{"compound": "intermetallic Ta₂TiCo₉", "space_group": "No. 160", "method": "EAM (force field)", "C44 [GPa]": 59.05, "Hill-averaged Poisson ratio": 0.343, "longitudinal sound velocity vl (polycrystalline) [km/s]": 5.213, "shear sound speed (polycrystalline) [km/s]": 2.550, "ΘD (elastic) [K]": 368.5}
{"compound": "MgGeSe₂", "space_group": "No. 123", "method": "PET-MAD-S 1.6 (machine-learned potential)", "C44 [GPa]": 31.51, "Hill-averaged Poisson ratio": 0.237, "longitudinal sound velocity vl (polycrystalline) [km/s]": 4.847, "shear sound speed (polycrystalline) [km/s]": 2.845, "ΘD (elastic) [K]": 337.0}
{"compound": "MgPb₄Se₅ (magnesium lead selenide)", "space_group": "No. 166", "method": "MACE-MPA-0 (machine-learned potential)", "C44 [GPa]": 32.26, "Hill-averaged Poisson ratio": 0.300, "longitudinal sound velocity vl (polycrystalline) [km/s]": 3.212, "shear sound speed (polycrystalline) [km/s]": 1.716, "ΘD (elastic) [K]": 187.3}
{"compound": "Mn2SeTe", "space_group": "P3m1", "system": "on the lattice of Cd2SeTe", "method": "r2SCAN", "C44 [GPa]": 13.52, "max. atomic spin moment ms [Bohr magnetons]": 4.677, "Hill-averaged Poisson ratio": 0.289, "longitudinal sound velocity vl (polycrystalline) [km/s]": 3.522, "shear sound speed (polycrystalline) [km/s]": 1.918, "ΘD (elastic) [K]": 200.7}
{"compound": "intermetallic ZrAu₆Al", "space_group": "No. 123", "method": "MACE-MPA-0 (machine-learned potential)", "C44 [GPa]": 19.65, "Hill-averaged Poisson ratio": 0.447, "longitudinal sound velocity vl (polycrystalline) [km/s]": 3.130, "shear sound speed (polycrystalline) [km/s]": 0.970, "ΘD (elastic) [K]": 125.4}
{"compound": "intermetallic Ta₂WMo₃", "space_group": "No. 123", "method": "PET-OMat-S (machine-learned potential)", "C44 [GPa]": 71.93, "Hill-averaged Poisson ratio": 0.338, "longitudinal sound velocity vl (polycrystalline) [km/s]": 5.057, "shear sound speed (polycrystalline) [km/s]": 2.502, "ΘD (elastic) [K]": 328.2}
{"compound": "CuIn₃As₂S₂", "space_group": "No. 115", "method": "SevenNet-l3i5 (machine-learned potential)", "C44 [GPa]": 28.59, "Hill-averaged Poisson ratio": 0.326, "longitudinal sound velocity vl (polycrystalline) [km/s]": 4.171, "shear sound speed (polycrystalline) [km/s]": 2.119, "ΘD (elastic) [K]": 240.3}
{"compound": "CuGa₃P₂Se₂", "space_group": "No. 115", "method": "MACE-MPA-0 (machine-learned potential)", "C44 [GPa]": 40.28, "Hill-averaged Poisson ratio": 0.295, "longitudinal sound velocity vl (polycrystalline) [km/s]": 4.857, "shear sound speed (polycrystalline) [km/s]": 2.619, "ΘD (elastic) [K]": 311.7}
{"compound": "intermetallic CoAgAl₅", "space_group": "No. 160", "method": "PET-OMat-S (machine-learned potential)", "C44 [GPa]": 41.77, "Hill-averaged Poisson ratio": 0.320, "longitudinal sound velocity vl (polycrystalline) [km/s]": 5.648, "shear sound speed (polycrystalline) [km/s]": 2.908, "ΘD (elastic) [K]": 389.6}
{"compound": "Mg2Y3Sc", "space_group": "P4/mmm", "method": "PET-OMAD-S (machine-learned potential)", "C44 [GPa]": 38.22, "Hill-averaged Poisson ratio": 0.324, "longitudinal sound velocity vl (polycrystalline) [km/s]": 4.134, "shear sound speed (polycrystalline) [km/s]": 2.111, "ΘD (elastic) [K]": 235.1}
{"compound": "Sr2Zn7Al", "space_group": "P-4m2", "method": "SevenNet-0 (machine-learned potential)", "C44 [GPa]": 15.44, "Hill-averaged Poisson ratio": 0.383, "longitudinal sound velocity vl (polycrystalline) [km/s]": 3.427, "shear sound speed (polycrystalline) [km/s]": 1.491, "ΘD (elastic) [K]": 182.5}
{"compound": "bcc metallic lithium", "method": "vdW-DF2", "remark": "from a calculation that gave no moduli", "C44 [GPa]": 11.1, "C66 [GPa]": 11.1, "measured": "C44 = 8.89 GPa (bcc, single crystal, 298 K, adiabatic)"}
{"compound": "intermetallic CaMgPd₆", "space_group": "No. 123", "method": "PET-MAD-S 1.6 (machine-learned potential)", "C44 [GPa]": 50.35, "Hill-averaged Poisson ratio": 0.374, "longitudinal sound velocity vl (polycrystalline) [km/s]": 4.071, "shear sound speed (polycrystalline) [km/s]": 1.825, "ΘD (elastic) [K]": 242.6}
{"compound": "intermetallic Ag₅Pb", "space_group": "No. 155", "method": "EAM (force field)", "C44 [GPa]": 15.41, "Hill-averaged Poisson ratio": 0.415, "longitudinal sound velocity vl (polycrystalline) [km/s]": 3.107, "shear sound speed (polycrystalline) [km/s]": 1.186, "ΘD (elastic) [K]": 149.4}
{"compound": "In₈P₇Sb", "space_group": "No. 115", "system": "on the lattice of In8As7Sb", "method": "PET-OMAD-S (machine-learned potential)", "C44 [GPa]": 35.67, "Hill-averaged Poisson ratio": 0.203, "longitudinal sound velocity vl (polycrystalline) [km/s]": 4.098, "shear sound speed (polycrystalline) [km/s]": 2.501, "ΘD (elastic) [K]": 267.6}
{"compound": "intermetallic Y₂PdGa", "space_group": "No. 123", "method": "PET-OMat-S (machine-learned potential)", "C44 [GPa]": 37.21, "Hill-averaged Poisson ratio": 0.307, "longitudinal sound velocity vl (polycrystalline) [km/s]": 4.247, "shear sound speed (polycrystalline) [km/s]": 2.243, "ΘD (elastic) [K]": 264.9}
{"compound": "SrCu₂P₄ (strontium copper phosphide)", "space_group": "No. 139", "method": "PET-MAD-S 1.6 (machine-learned potential)", "C44 [GPa]": 36.89, "Hill-averaged Poisson ratio": 0.290, "longitudinal sound velocity vl (polycrystalline) [km/s]": 5.574, "shear sound speed (polycrystalline) [km/s]": 3.032, "ΘD (elastic) [K]": 381.5}
{"compound": "intermetallic YScAuAg", "space_group": "No. 99", "method": "PET-MAD-S 1.6 (machine-learned potential)", "C44 [GPa]": 35.12, "Hill-averaged Poisson ratio": 0.324, "longitudinal sound velocity vl (polycrystalline) [km/s]": 3.805, "shear sound speed (polycrystalline) [km/s]": 1.942, "ΘD (elastic) [K]": 232.6}
{"compound": "chalcopyrite CdSnSb₂", "method": "PBEsol", "C44 [GPa]": 24.78, "Hill-averaged Poisson ratio": 0.311, "longitudinal sound velocity vl (polycrystalline) [km/s]": 3.435, "shear sound speed (polycrystalline) [km/s]": 1.800, "ΘD (elastic) [K]": 184.5}
{"compound": "CeAsSb", "space_group": "No. 129", "method": "PET-OMat-S (machine-learned potential)", "C44 [GPa]": 35.48, "largest normal-mode wavenumber at the simulation cell's Brillouin-zone center [cm⁻¹]": 160.3, "Hill-averaged Poisson ratio": 0.250, "longitudinal sound velocity vl (polycrystalline) [km/s]": 4.179, "shear sound speed (polycrystalline) [km/s]": 2.412, "ΘD (elastic) [K]": 270.6}
{"compound": "NbTiGe (niobium titanium germanide)", "space_group": "No. 139", "method": "SevenNet-l3i5 (machine-learned potential)", "C44 [GPa]": 68.61, "Hill-averaged Poisson ratio": 0.354, "longitudinal sound velocity vl (polycrystalline) [km/s]": 5.870, "shear sound speed (polycrystalline) [km/s]": 2.789, "ΘD (elastic) [K]": 367.5}
{"compound": "Ru₂Te₃ (ruthenium telluride)", "space_group": "No. 148", "method": "PET-OMat-S (machine-learned potential)", "C44 [GPa]": 32.15, "Hill-averaged Poisson ratio": 0.286, "longitudinal sound velocity vl (polycrystalline) [km/s]": 3.392, "shear sound speed (polycrystalline) [km/s]": 1.857, "ΘD (elastic) [K]": 217.4}
{"compound": "intermetallic CaTiIrIn", "space_group": "No. 216", "method": "r2SCAN", "C44 [GPa]": 33.52, "Hill-averaged Poisson ratio": 0.376, "longitudinal sound velocity vl (polycrystalline) [km/s]": 4.331, "shear sound speed (polycrystalline) [km/s]": 1.932, "ΘD (elastic) [K]": 246.3}
{"compound": "thallium trichlorostannate", "space_group": "No. 148", "method": "r2SCAN+rVV10", "C44 [GPa]": 2.64}